DFT results

* Ag2BiAsO6 in No. 5: GAM unit cell volume (20 atoms) 295.4 Å³
* β-HfNBr: MACE-MPA-0+D3(BJ) (machine-learned potential) cell volume (hexagonal axes) 336.2 Å³, number of formula units Z 6, volume per atom 18.68 Å³
* HfTiSn2S8 in No. 12: GGA-PBE unit cell volume 558.4 Å³, number of atoms in the cell 24
* Ca3P4 in No. 43: r²SCAN cell volume 1252 Å³, number of atoms in the cell 56